Computed values

cubic TaN(100) deposited on bcc Ra(110)
functional: r2SCAN+rVV10
work of separation per unit area: 0.99 J/m2
shortest interatomic distance across the interface: 2.87 Å
contact potential difference Φ(film) − Φ(substrate): 0.64 eV

Au(111)/PbF2(110) (fluorite type)
functional: r2SCAN+rVV10
remark: this method failed a lab check: a work of adhesion's change between two substrates
interface separation energy: 0.49 J/m2
W_ad (capped at 2γ_metal): 0.49 J/m2
angle of contact: 127 deg